Calculated properties

Task: estimate the r²SCAN + spin-orbit coupling result for CoNi4Pd3 (I4/mmm).
Answer: spin magnetisation 0.73 T

Q: What does r²SCAN+rVV10 give for the Ag (110)–WSSe monolayer (S side down) interface?
A: The unrelaxed work of separation is 0.731 J/m², the spacing is 2.522 Å and the work function of the contact is 4.122 eV.

Q: What does r²SCAN give for Ca3(SO4)3·2H2O (C2)?
A: The energy above hull is 17 meV/atom, the cohesive energy is 4.71 eV/atom and the density is 2.80 g/cm³.

Task: estimate the r²SCAN + spin-orbit coupling result for holes in the valence band of CsLi(NH$_{2}$)$_{2}$ (No. 180) (remark: The holes are so heavy that they may hop rather than move in bands, which the calculation assumes).
Answer: Seebeck coefficient at 300 K (doping 1e+18 per cm³) 773 μV/K, Seebeck coefficient at 300 K (doping 1e+19 per cm³) 574 μV/K, Seebeck coefficient at 300 K (doping 1e+20 per cm³) 375 μV/K and Seebeck coefficient at 300 K (doping 1e+21 per cm³) 168 μV/K

Task: estimate the EAM (force field) result for the (010) surface of TiMo (Pmmn) (11.0 Å film).
Answer: surface energy 1.95 J/m2

Q: What does r²SCAN give for the strontium aluminum titanium oxide Sr$_{3}$Al$_{2}$TiO$_{9}$ (No. 164)?
A: The nearest neighbours (Al–O) is 1.90 Å, the nearest neighbours (Ti–O) is 1.95 Å and the nearest neighbours (Sr–O) is 2.71 Å.

Task: estimate the r²SCAN result for the Ca-Pt-Al compound Ca$_{2}$Pt$_{4}$Al$_{3}$ (No. 64).
Answer: elastic constant (C11) 201 GPa, elastic constant (C12) 71.8 GPa, elastic constant (C13) 105 GPa, elastic constant (C22) 178 GPa, elastic constant (C23) 104 GPa and elastic constant (C33) 189 GPa

Q: What does r²SCAN give for Mg5In3 (Fmmm)?
A: The mean Bader charge (Mg) is 1.29 e and the mean Bader charge (In) is -2.15 e.

Task: estimate the r²SCAN+rVV10 with HSE06 band edges result for an In$_{Zn}$ center in silver zinc indium telluride AgZn$_{2}$InTe$_{4}$ (No. 121) (in the growth regime where the defect forms most readily) (remark: further charges may be stable).
Answer: formation energy with Fermi level in mid gap 0.29 eV

Task: estimate the r²SCAN+rVV10 result for R-3m RbSmS$_{2}$ (10-14) on P3$_{2}$21 SiO$_{2}$ (10-10).
Answer: shortest distance across 2.09 Å

Q: What does r²SCAN give for the rubidium magnesium hydride Rb$_{4}$Mg$_{3}$H$_{10}$ (No. 64)?
A: The rms displacement at 298 K (Rb, a) is 0.135 Å, the rms displacement at 298 K (Rb, b) is 0.139 Å, the rms displacement at 298 K (Rb, c) is 0.161 Å, the rms displacement at 298 K (Mg, a) is 0.115 Å, the rms displacement at 298 K (Mg, b) is 0.116 Å and the rms displacement at 298 K (Mg, c) is 0.110 Å.

Task: estimate the LDA result for the Fe-Rh-Al compound FeRh$_{2}$Al (No. 123) (moments aligned ↑↑↓).
Answer: density of states within about 0.4 eV of the Fermi level 0.887 states/eV per atom, spin polarisation near the Fermi level -18.32 %, largest spin moment on one atom 3.132 μB and energy relative to the parallel start 90.10 meV per Fe atom